Co₂Ni₂GeSi in P4mm, tetragonal; PBEsol (remark: another spin order may be lower); magnetic moment 0.71 μB per formula unit